First-principles data

Co2Ge in Pnma | r²SCAN | average energy of a set of vacancies 0.52 eV
Al5GaFe6 in Cmmm | r²SCAN (remark: metallic, and in good metals electrons carry most of the heat) | B/G ratio 1.73 | P-wave velocity V_P 6.52 km s⁻¹ | speed of sound (transverse waves) 3.72 km s⁻¹ | Debye-averaged speed of sound 4.14 km s⁻¹ | Θ_D 527 K | κ_ph,min 1.4 W m-1 K-1
MgBe3SeTe3 in R3m | GGA-PBEsol | theoretical direct gap E_g,dir 1.490 eV
AuKO2 in Pmmm | r²SCAN | elastic stiffness constant C44 20.1 GPa | elastic stiffness constant C55 19.4 GPa | elastic stiffness constant C66 7.6 GPa